DFT results

We ran PET-OMAD-S (machine-learned potential) on BeHgS<sub>2</sub> [No. 115] (remark: doubtful: the cell and its end members may not have kept one structure) and found that its energy of mixing from HgS and BeS in the F-43m structure is 71.94 meV/atom.